Simulation summary

Cu1 Rh3 Ti2, thin film exposing the (101̄0) face, ~7 Å thick ({211} of the parent cubic lattice), outermost Cu replaced by Ag by r2SCAN => electron work function 4.02 eV
Ga1 La1 Pd1 (P31m), Al substitutional on Ga (AlGa), substituted fraction x = 1/9 by HSE06 => density of states N(E) averaged over approximately E_F ± 0.4 eV 0.505 states/eV per atom
Al2 Cr5 Si1 (I4/mcm), double counting: fixed, bands: pbesol, kelvin: 600 by PBEsol+DMFT at 600 K with a fixed double counting => magnetic-ion PDOS normalized to the total DOS at the poorer DMFT gap edge (0 when the gap is absent or determined by a wide band) 0.00 %
Al2 Ca1 O8 Si2 (P3̄c1) by r2SCAN => highest polar longitudinal optical phonon frequency 1275 cm⁻¹
Cu1 Hf1 Rb1 S1 Se2 (Cmcm) by r2SCAN => rms vibrational amplitude of rubidium along a single axis at T = 298 K 0.134 Å, rms vibrational amplitude of copper along a single axis at T = 298 K 0.121 Å, rms vibrational amplitude of hafnium along a single axis at T = 298 K 0.098 Å, rms vibrational amplitude of selenium along a single axis at T = 298 K 0.092 Å, rms vibrational amplitude of sulfur along a single axis at T = 298 K 0.093 Å
Al1 Pd2 Zr3 (P4/mmm) by r2SCAN => mean atoms-in-molecules (AIM) basin volume for Zr 15.8 Å3, mean atoms-in-molecules (AIM) basin volume for Pd 21.4 Å3, mean atoms-in-molecules (AIM) basin volume for Al 20.7 Å3
Cu4 O9 P2 (P1̄) by r2SCAN (remark: without LO-TO splitting) => highest phonon wavenumber at q = 0 (without LO–TO splitting) 1095 cm⁻¹
Y₀.₂₅La₀.₇₅ScO₃ (Pnma), randomly mixed alloy by r2SCAN => average volume per atom 13.1 Å3/atom